Computed values

At the G₀W₀@r²SCAN level, ZrHSe (#187) shows a hot-electron lifetime at 2 eV (G0W0) of 2.17 fs and an electron inelastic mean free path λ at 2 eV in the G0W0 approximation of 1.0 nm.

According to G₀W₀@r²SCAN, MgCu₃H (#221) has a hot-electron lifetime at 2 eV (G0W0) of 17.4 fs, an electron inelastic mean free path λ at 2 eV in the G0W0 approximation of 17.1 nm, an electron inelastic mean free path λ at 5 eV in the G0W0 approximation of 2.6 nm, a G0W0 quasiparticle lifetime of holes 2 eV below the Fermi level of 16.6 fs and an inelastic scattering length of holes at 2 eV in the G0W0 approximation of 6.4 nm.

According to G₀W₀@r²SCAN, Sc₂NS (#166) has a hot-electron lifetime at 2 eV (G0W0) of 4.3 fs, an electron inelastic mean free path λ at 2 eV in the G0W0 approximation of 1.4 nm and an electron inelastic mean free path λ at 5 eV in the G0W0 approximation of 0.4 nm.

According to G₀W₀@r²SCAN, Ni₃InSn₂ (#191) has a hot-electron lifetime at 2 eV (G0W0) of 7.9 fs, an electron inelastic mean free path λ at 2 eV in the G0W0 approximation of 6.7 nm, an electron inelastic mean free path λ at 5 eV in the G0W0 approximation of 2.3 nm, a G0W0 quasiparticle lifetime of holes 2 eV below the Fermi level of 4.8 fs and an inelastic scattering length of holes at 2 eV in the G0W0 approximation of 0.6 nm.